First-principles data

monoclinic BaVO2(AsO4) [P21/c, monoclinic], at 600 K
functional: r2SCAN
frequency below which heat is carried in 100 nm grains (50%): 46 cm-1
frequency below which heat is carried in 100 nm grains (90%): 317 cm-1

Mg4Au2Ge [R-3m]
functional: r2SCAN
formation energy: -0.40 eV/atom

hexagonal TaS2(0001) deposited on hexagonal NbN(10-10), lattice match 2
functional: r2SCAN+rVV10
work of separation: 0.524 J/m²
shortest distance across: 3.05 Å
contact potential: 0.533 eV

orthorhombic RbKPb2Bi2 [Imm2, orthorhombic]
functional: r2SCAN+rVV10
reflectance (450 nm): 70 %
reflectance (550 nm): 74 %
reflectance (633 nm): 76 %
reflectance (650 nm): 76 %